DFT results

## Br2CsInO3Te (P-1)
hybrid DFT (HSE06) results
formation energy: -1.34 eV per atom